Q: What does DFT (r2SCAN) give for Ba3Mn2O8 (space group R-3m) (start: r²SCAN)?
A: The band gap of the r2SCAN run from which G0W0 starts is 1.96 eV.